Simulation summary

When Ba2MnAu3Sb4 (P-4m2) is calculated with r2SCAN+rVV10, the ΔE_hull is 34 meV per atom, the cohesive energy is 3.73 eV per atom, the N(E_F) is 0.14 per eV per atom, the bare linear specific-heat coefficient γ_b is 3.2 mJ/(mol K²), the density is 8.87 g/cm³ and the formation energy per atom including spin-orbit coupling is -0.674 eV per atom.
We ran r2SCAN meta-GGA on Nd3RuO7 (Amm2) and found that its 50 K vibrational entropy is 24 J/(mol K), its 100 K vibrational entropy is 70 J/(mol K), its 200 K vibrational entropy is 167 J/(mol K), its 298 K vibrational entropy is 248 J/(mol K), its 600 K vibrational entropy is 417 J/(mol K) and its 1000 K vibrational entropy is 551 J/(mol K).
We ran r2SCAN+rVV10 on Mg2TeS (R3m) and found that its heat capacity at 50 K and constant volume is 26.4 J/(mol K), its heat capacity at 100 K and constant volume is 54.0 J/(mol K), its heat capacity at 200 K and constant volume is 82.0 J/(mol K), its heat capacity at 298 K and constant volume is 90.8 J/(mol K), its heat capacity at 600 K and constant volume is 97.6 J/(mol K) and its heat capacity at 1000 K and constant volume is 98.8 J/(mol K).
When SrPdSi2 (Cmcm) is calculated with r2SCAN meta-GGA, the ΔE_hull is 43 meV per atom, the cohesive energy is 4.44 eV per atom, the N(E_F) is 0.41 per eV per atom, the bare linear specific-heat coefficient γ_b is 3.88 mJ/(mol K²) and the density is 5.17 g/cm³.
We ran r2SCAN, harmonic on Zr5N6 (C2/m) and found that its upper-to-lower edge frequency ratio of the lowest phonon band gap (r2SCAN, 1 if no gap) is 1.13, its ZPVE (r²SCAN) is 64.1 meV per atom and its vib. entropy (298 K, r2SCAN) is 204 J/(mol K).
We ran PBEsol+DMFT on VW2Si6 (I4/mmm) and found that its Sommerfeld coefficient γ is 5.553 mJ/(mol K²).
When IrPTe (P21/c) is calculated with r2SCAN meta-GGA, the heat capacity at 50 K and constant volume is 14.7 J/(mol K), the heat capacity at 100 K and constant volume is 37.8 J/(mol K), the heat capacity at 200 K and constant volume is 59.4 J/(mol K), the heat capacity at 298 K and constant volume is 66.9 J/(mol K), the heat capacity at 600 K and constant volume is 72.6 J/(mol K) and the heat capacity at 1000 K and constant volume is 74.1 J/(mol K).
When Nb2PdSn (P4/mmm) is calculated with r2SCAN meta-GGA, the ΔE_hull is 42 meV per atom, the cohesive energy is 5.35 eV per atom, the N(E_F) is 0.84 per eV per atom, the bare linear specific-heat coefficient γ_b is 7.92 mJ/(mol K²), the density is 9.64 g/cm³ and the formation energy per atom including spin-orbit coupling is -0.288 eV per atom.
We ran PBEsol+DMFT on VMoSe3Te (Imm2) and found that its Sommerfeld coefficient γ is 18.684 mJ/(mol K²).
We ran PBEsol+DMFT on CuRhAl3 (P3m1) and found that its Sommerfeld coefficient γ is 2.920 mJ/(mol K²).
We ran r2SCAN meta-GGA on antiperovskite Ni3InN and found that its ΔE_hull is 0.0 meV per atom, its cohesive energy is 4.37 eV per atom, its N(E_F) is 0.30 per eV per atom, its bare linear specific-heat coefficient γ_b is 3.55 mJ/(mol K²) and its density is 8.96 g/cm³.
When melt-quenched amorphous Si10Se90 is calculated with r2SCAN+rVV10 (remark: a learned potential made the glass), the vibrational entropy at 300 K is 5.05 k_B per atom and the zero-point energy (ZPE) is 28.8 meV per atom.
We ran r2SCAN+DMFT at 600 K with a fixed double counting on CoNi3Si2 (Pmn21) (double counting: fixed, bands: r2scan, kelvin: 600) and found that its DMFT magnetic-ion character of the band-edge states (lesser of the two edge values, 0 if there is no gap or a broad band defines it) is 0.00 % and its electronic heat capacity coefficient by DMFT is 6 mJ/(mol K²).
We ran r2SCAN+DMFT at 600 K with a fixed double counting on Y2CoAl4Ge2 (I4/mmm) and found that its DMFT magnetic-ion character of the band-edge states (lesser of the two edge values, 0 if there is no gap or a broad band defines it) is 0.00 % and its electronic heat capacity coefficient by DMFT is 4.365 mJ/(mol K²).
When LaZrSn (P4/nmm) is calculated with r2SCAN meta-GGA, the ΔE_hull is 19 meV per atom, the cohesive energy is 4.96 eV per atom, the N(E_F) is 0.54 per eV per atom, the bare linear specific-heat coefficient γ_b is 3.84 mJ/(mol K²), the density is 6.57 g/cm³ and the formation energy per atom including spin-orbit coupling is -0.668 eV per atom.
When HfCrN (P4/nmm) is calculated with PBEsol+DMFT, the Sommerfeld coefficient γ is 5.097 mJ/(mol K²).